Calculated properties

When Ba2CaOsO6 (space group Fm-3m) is calculated with rev-vdW-DF2, the unit cell volume (Z = 4) is 587.4 Å³.
When PdCu7In4 (space group P-3m1) is calculated with PET-OMat-S (machine-learned potential), the unit cell volume (Z = 1) is 185.1 Å³.
When VScSi (space group No. 129) is calculated with GGA-PBE, the unit cell volume is 99.96 Å³ and the number of formula units Z is 2.
We ran HSE06 hybrid DFT on TiCa2O4 (space group No. 91) and found that its unit cell volume (Z = 4) is 377.4 Å³.
We ran r2SCAN meta-GGA on SnPbIn2Rb2 (space group No. 99) and found that its unit cell volume is 220.5 Å³, its number of formula units Z is 1 and its volume per atom is 36.76 Å³.
We ran PET-OMat-S (machine-learned potential) on Al2YN3 (space group No. 8) and found that its unit cell volume (Z = 4) is 311.6 Å³.
When MoRuNb (space group No. 156) is calculated with GGA-PBEsol, the unit cell volume is 46.08 Å³ and the number of atoms in the cell is 3.
We ran MACE-MPA-0 (machine-learned potential) on Cu7Nb (space group No. 225) and found that its unit cell volume is 419.0 Å³ and its number of formula units Z is 4.
When Co3Fe2Ge (space group No. 164) is calculated with SCAN, the unit cell volume is 68.57 Å³ and the number of atoms in the cell is 6.
We ran r2SCAN meta-GGA on Cr2Ta2Ti2C3 (space group No. 12) and found that its unit cell volume is 216.5 Å³ and its number of formula units Z is 2.
We ran GGA-PBEsol on NbInPbS2 (space group No. 38) and found that its unit cell volume is 442.2 Å³ and its number of atoms in the cell is 20.
When HfNbCoSi2 (space group C2/m) is calculated with r2SCAN meta-GGA, the unit cell volume is 294.1 Å³, the number of atoms in the cell is 20 and the volume per atom is 14.71 Å³.
When Os3Ti4Sr8LiO24 (space group No. 221) is calculated with r2SCAN+U, the unit cell volume is 483.2 Å³ and the number of atoms in the cell is 40.
When Zn3NiLi4 (space group No. 123) is calculated with GGA-PBEsol, the unit cell volume (8 atoms) is 105.0 Å³.
We ran r2SCAN meta-GGA on Ga5AlN6 (space group P3m1) and found that its unit cell volume is 134.6 Å³ and its number of atoms in the cell is 12.
We ran PET-OMat-S (machine-learned potential) on WSb2S (space group No. 12) and found that its unit cell volume (16 atoms) is 401.2 Å³.